First-principles data

Y3PtIn5 (space group P-62m), (10-10) surface, 19.2 Å film | HSE06 | density of states within about 0.2 eV of the Fermi level: 0.351 states/eV per atom
CdBi2O6 (space group No. 162) | r2SCAN+rVV10 | theoretical band gap: 0.30 eV